DFT results

FeNi2Pd9 in P4/mmm by r²SCAN -> total magnetic moment 8.60 μB per formula unit
intermetallic FeMn₂CoAl₂ in I4/mmm by PBEsol (remark: another spin order may be lower) -> total magnetic moment 5.00 μB per formula unit